Simulation summary

Task: estimate the r2SCAN+D3(BJ) result for YLa2Cl3 (C2/m) (remark: doubtful: the reference from which the result counts may be unsound).
Answer: mixing energy relative to YCl and LaCl in the R-3m structure -31.72 meV per atom